Computed values

[r2SCAN with HSE06 band edges] Ca4MgN6Si2 (space group Fddd), H interstitial, at the chemical potential limit most favorable to the defect: formation energy with the Fermi level at midgap = 1.19 eV
[r2SCAN+U] CaMg3O12Ti4 (space group Im-3): modulus of elasticity in shear = 128 GPa, E = 319 GPa
[r2SCAN] AsAuHgPd4 (space group P4/mmm): real part of the dielectric function at 633 nm = -6.1, imaginary relative permittivity (2nk) at 633 nm = 21
[r2SCAN] PdSbSr (space group P6_3/mmc): atomic volume = 27.4 Å³/atom
[PBEsol] CaF2 (space group Fm-3m), -1.5% uniaxial strain along [110]: softest optical mode frequency at q = 0 (negative if unstable) = 241.7 1/cm, isotropic average of the lattice thermal conductivity tensor at 300 K = 8.993 W m-1 K-1, mean κ_lat of the monoisotopic crystal at T = 300 K = 9.035 W m-1 K-1; vs experiment: unstrained CaF2 (fluorite, Fm-3m): thermal conductivity 10 W/(m K) (273 K)
[r2SCAN] Mg6PdRh5 (space group Cmmm): CIELAB lightness = 81, CIELAB a* = -1, CIELAB b* (+ yellow, − blue) = 4, chroma in the CIE L*a*b* colour space = 5
[r2SCAN] FeIr4Rh (space group Pmmm): Fermi-level DOS projected onto Fe 3d orbitals (per eV per Fe atom) = 0.72, Fermi-level DOS projected onto Rh 4d orbitals (per eV per Rh atom) = 0.80, Fermi-level DOS projected onto Ir 5d orbitals (per eV per Ir atom) = 0.90
[r2SCAN] SrLaMgZn (space group F-43m): dNN(La–Mg) = 3.41 Å, dNN(Sr–Mg) = 3.41 Å, dNN(Sr–Zn) = 3.41 Å
[r2SCAN] ScCo2P2 (space group I4/mmm): 11 component of the elastic stiffness tensor in Voigt notation = 318 GPa, 12 component of the elastic stiffness tensor in Voigt notation = 74.6 GPa, 13 component of the elastic stiffness tensor in Voigt notation = 121 GPa, 33 component of the elastic stiffness tensor in Voigt notation = 332 GPa, 44 component of the elastic stiffness tensor in Voigt notation = 107 GPa, 66 component of the elastic stiffness tensor in Voigt notation = 99.2 GPa
[r2SCAN+DMFT at 600 K with U = 6.2 eV and a fixed double counting, paramagnetic, with an assumed rate for phonons] FeSc (space group Pm-3m), u: 6.2, double counting: fixed, bands: r2scan, kelvin: 600 (remark: with mostly assumed scattering): electrical resistivity ρ of the paramagnetic phase at 600 K from DMFT = 36 uOhm cm
[r2SCAN] AuNTi2V (space group P4/mmm): optical absorption per unit volume of a small spherical particle in water between 400 and 700 nm = 13 μm²/μm³, optical absorption per unit volume of a small spherical particle in water between 700 and 1350 nm = 3.7 μm²/μm³
[HISS] Ca2Cu3Ge (space group P6_3/mmc), Si-on-Ge substitution, 1/6 substitution: N(E) within ~0.4 eV of EF = 0.325 states/eV per atom
[r2SCAN] Mn2Ni3Pd3 (space group Pmmm): modulus of elasticity in shear = 77.8 GPa, E = 203 GPa, Poisson ratio = 0.30, crystallographic density Dx = 9.58 g/cm^3, bulk modulus −V(∂P/∂V) = 171 GPa, universal elastic anisotropy (AU) = 1.0
[r2SCAN] C15 Cr2Nb, -1.2% strain applied along the [110] axis: softest optical mode frequency at q = 0 (negative if unstable) = 196.0 1/cm
[r2SCAN+U] BaCu2O3 (space group P4_12_12): crystallographic density Dx = 6.25 g/cm^3
[r2SCAN with HSE06 band edges] SrLaInO4 (space group Pca21), La vacancy, in the growth that favours it most: defect formation energy at the valence band maximum (q = +3) = 3.43 eV, defect formation energy at the valence band maximum (q = +1) = 3.63 eV, defect formation energy at the valence band maximum (q = 0) = 4.46 eV, defect formation energy at the valence band maximum (q = -2) = 6.19 eV, defect formation energy at the valence band maximum (q = -3) = 7.50 eV